DFT results

r2SCAN+rVV10 gives tetragonal BiGa2Se4 (bismuth gallium selenide) (P4/nnc, no. 126) a distance to the convex hull of 0.0 meV atom⁻¹, an E_coh of 3.40 eV per atom, a calculated density of 5.85 g/cc and an energy of formation including the spin-orbit interaction of -0.603 eV per atom.